Er₃O₂F₅ (Pnma) / r2SCAN meta-GGA / u_rms(F) along a at 298 K 0.100 angstrom / b-axis RMS displacement of F at 298 K 0.107 angstrom / rms vibrational amplitude of fluorine in the c direction at 298 K 0.096 angstrom